Crystal  Space group  Functional  Result
TiSrSi$_{3}$O$_{9}$  No. 188  r²SCAN  phonon contribution to the Helmholtz free energy (T = 50 K) 90 meV per atom; phonon contribution to the Helmholtz free energy (T = 100 K) 89 meV per atom; phonon contribution to the Helmholtz free energy (T = 200 K) 81 meV per atom; phonon contribution to the Helmholtz free energy (T = 298 K) 68 meV per atom; phonon contribution to the Helmholtz free energy (T = 600 K) -5 meV per atom; phonon contribution to the Helmholtz free energy (T = 1000 K) -153 meV per atom
GaY$_{2}$Te  No. 63  r2SCAN+rVV10  incompressibility 69 GPa